Mn2Co2NiRhGa2 [P-4m2] was studied in DFT-r2SCAN, where its E_above_hull equals 25 meV atom⁻¹, its cohesive energy equals 4.36 eV/atom, its density of states at the Fermi level equals 0.35 per eV per atom, its bare electronic specific heat coefficient γ equals 6.64 mJ/(mol K²) and its density equals 8.94 g cm⁻³.
Ba3NiZn2 [No. 62] was studied in DFT-r2SCAN, where its E_above_hull equals 67 meV atom⁻¹, its cohesive energy equals 2.38 eV/atom, its density of states at the Fermi level equals 0.88 per eV per atom, its bare electronic specific heat coefficient γ equals 12.48 mJ/(mol K²) and its density equals 4.72 g cm⁻³.
ordered ScIn0.8Ga0.2 [No. 123] was studied in DFT-r2SCAN, where its E_above_hull equals 13 meV atom⁻¹, its cohesive energy equals 3.83 eV/atom, its density of states at the Fermi level equals 0.55 per eV per atom, its bare electronic specific heat coefficient γ equals 2.58 mJ/(mol K²) and its density equals 5.81 g cm⁻³.
Within DFT-r2SCAN, GdRh2 [No. 227] is found to have an E_above_hull of 0.0 meV atom⁻¹, a cohesive energy of 5.70 eV/atom, a density of states at the Fermi level of 0.48 per eV per atom, a bare electronic specific heat coefficient γ of 3.39 mJ/(mol K²) and a density of 11.33 g cm⁻³.
Within DFT-r2SCAN, Ni2RuSe4 [P-1] is found to have an E_above_hull of 74 meV atom⁻¹, a cohesive energy of 4.02 eV/atom, a density of states at the Fermi level of 0.54 per eV per atom, a bare electronic specific heat coefficient γ of 8.96 mJ/(mol K²) and a density of 7.34 g cm⁻³.
Within DFT-r2SCAN, AgCu4Pd15 [No. 123] is found to have an E_above_hull of 3 meV atom⁻¹, a cohesive energy of 4.05 eV/atom, a density of states at the Fermi level of 1.06 per eV per atom, a bare electronic specific heat coefficient γ of 49.8 mJ/(mol K²) and a density of 11.3 g cm⁻³.
SrRhAs [I41md] was studied in DFT-r2SCAN, where its E_above_hull equals 45 meV atom⁻¹, its cohesive energy equals 4.32 eV/atom, its density of states at the Fermi level equals 0.56 per eV per atom, its bare electronic specific heat coefficient γ equals 3.93 mJ/(mol K²) and its density equals 6.48 g cm⁻³.
Mg5Zn12Ga2 [C2/m] was studied in DFT-r2SCAN, where its E_above_hull equals 109 meV atom⁻¹, its cohesive energy equals 1.70 eV/atom, its density of states at the Fermi level equals 0.27 per eV per atom, its bare electronic specific heat coefficient γ equals 12.0 mJ/(mol K²) and its density equals 5.44 g cm⁻³.
La9N2Sn3 [No. 164] was studied in DFT-r2SCAN, where its E_above_hull equals 46 meV atom⁻¹, its cohesive energy equals 4.84 eV/atom, its density of states at the Fermi level equals 0.81 per eV per atom, its bare electronic specific heat coefficient γ equals 26.7 mJ/(mol K²), its density equals 6.78 g cm⁻³ and its ΔHf (incl. SOC) equals -0.931 eV/atom.
Within DFT-r2SCAN, AuPd2 [No. 71] is found to have an E_above_hull of 13 meV atom⁻¹, a cohesive energy of 3.94 eV/atom, a density of states at the Fermi level of 1.10 per eV per atom, a bare electronic specific heat coefficient γ of 7.80 mJ/(mol K²), a density of 14.38 g cm⁻³ and a ΔHf (incl. SOC) of -0.073 eV/atom.
Ba3O7Ru2 [No. 65] was studied in r2SCAN+rVV10, where its E_above_hull equals 65 meV atom⁻¹, its cohesive energy equals 5.54 eV/atom, its density of states at the Fermi level equals 0.17 per eV per atom, its bare electronic specific heat coefficient γ equals 4.8 mJ/(mol K²) and its density equals 7.02 g cm⁻³.
Within DFT-r2SCAN, PdPt2Sc3 [No. 164] is found to have an E_above_hull of 0.0 meV atom⁻¹, a cohesive energy of 5.79 eV/atom, a density of states at the Fermi level of 0.56 per eV per atom, a bare electronic specific heat coefficient γ of 7.92 mJ/(mol K²), a density of 9.85 g cm⁻³ and a ΔHf (incl. SOC) of -1.182 eV/atom.
Within DFT-r2SCAN, Ga3Y2Zn2 [No. 63] is found to have an E_above_hull of 7 meV atom⁻¹, a cohesive energy of 3.46 eV/atom, a density of states at the Fermi level of 0.27 per eV per atom, a bare electronic specific heat coefficient γ of 4.41 mJ/(mol K²) and a density of 6.35 g cm⁻³.
Within DFT-r2SCAN, Ta4CuGe [P4/mcc] is found to have an E_above_hull of 75 meV atom⁻¹, a cohesive energy of 6.78 eV/atom, a density of states at the Fermi level of 0.79 per eV per atom, a bare electronic specific heat coefficient γ of 11.16 mJ/(mol K²), a density of 14.58 g cm⁻³ and a ΔHf (incl. SOC) of -0.188 eV/atom.
Cu3Ge4RhY2 [No. 115] was studied in DFT-r2SCAN, where its E_above_hull equals 73 meV atom⁻¹, its cohesive energy equals 4.67 eV/atom, its density of states at the Fermi level equals 0.43 per eV per atom, its bare electronic specific heat coefficient γ equals 10.1 mJ/(mol K²) and its density equals 7.46 g cm⁻³.
Within DFT-r2SCAN, YbPdPb [P-62m] is found to have an E_above_hull of 0.0 meV atom⁻¹, a cohesive energy of 3.72 eV/atom, a density of states at the Fermi level of 1.00 per eV per atom, a bare electronic specific heat coefficient γ of 7.08 mJ/(mol K²), a density of 11.88 g cm⁻³ and a ΔHf (incl. SOC) of -0.753 eV/atom.
Ba2GeSe5Sn [No. 36] was studied in r2SCAN+rVV10, where its E_above_hull equals 52 meV atom⁻¹, its cohesive energy equals 4.13 eV/atom, its density of states at the Fermi level equals 0.25 per eV per atom, its bare electronic specific heat coefficient γ equals 5.22 mJ/(mol K²), its density equals 5.37 g cm⁻³ and its ΔHf (incl. SOC) equals -1.300 eV/atom.
Within DFT-r2SCAN, Al2PdPt [No. 225] is found to have an E_above_hull of 59 meV atom⁻¹, a cohesive energy of 5.22 eV/atom, a density of states at the Fermi level of 0.30 per eV per atom, a bare electronic specific heat coefficient γ of 2.84 mJ/(mol K²), a density of 10.33 g cm⁻³ and a ΔHf (incl. SOC) of -0.958 eV/atom.
Mg4Hf [I4/mmm] was studied in DFT-r2SCAN, where its E_above_hull equals 56 meV atom⁻¹, its cohesive energy equals 2.59 eV/atom, its density of states at the Fermi level equals 0.47 per eV per atom, its bare electronic specific heat coefficient γ equals 5.55 mJ/(mol K²), its density equals 4.17 g cm⁻³ and its ΔHf (incl. SOC) equals 0.054 eV/atom.
Within DFT-r2SCAN, AuHf4Pd [No. 123] is found to have an E_above_hull of 2 meV atom⁻¹, a cohesive energy of 5.98 eV/atom, a density of states at the Fermi level of 0.63 per eV per atom, a bare electronic specific heat coefficient γ of 8.88 mJ/(mol K²), a density of 14.23 g cm⁻³ and a ΔHf (incl. SOC) of -0.495 eV/atom.
Within DFT-r2SCAN, CaZn9Zr2 [No. 166] is found to have an E_above_hull of 6 meV atom⁻¹, a cohesive energy of 2.54 eV/atom, a density of states at the Fermi level of 0.44 per eV per atom, a bare electronic specific heat coefficient γ of 12.5 mJ/(mol K²) and a density of 6.72 g cm⁻³.
Ba2LaSe4Sr [No. 10] was studied in r2SCAN+rVV10, where its E_above_hull equals 26 meV atom⁻¹, its cohesive energy equals 5.02 eV/atom, its density of states at the Fermi level equals 0.27 per eV per atom, its bare electronic specific heat coefficient γ equals 5.12 mJ/(mol K²) and its density equals 5.28 g cm⁻³.
Measurements on UPdIn (P-62m) find a Sommerfeld coefficient of 279.9 mJ/(mol K²) (ZrNiAl type, magnetic 5f part of C/T at 1.5 K, ThPdIn subtracted). Within DFT-r2SCAN, UPdIn [P-62m] is found to have an E_above_hull of 0.0 meV atom⁻¹, a cohesive energy of 4.47 eV/atom, a density of states at the Fermi level of 0.73 per eV per atom, a bare electronic specific heat coefficient γ of 5.13 mJ/(mol K²), a density of 11.3 g cm⁻³ and a ΔHf (incl. SOC) of -0.475 eV/atom.
Within DFT-r2SCAN, Ni3Pt4Ga [I4/mmm] is found to have an E_above_hull of 5 meV atom⁻¹, a cohesive energy of 5.23 eV/atom, a density of states at the Fermi level of 0.73 per eV per atom, a bare electronic specific heat coefficient γ of 13.84 mJ/(mol K²), a density of 15.85 g cm⁻³ and a ΔHf (incl. SOC) of -0.279 eV/atom.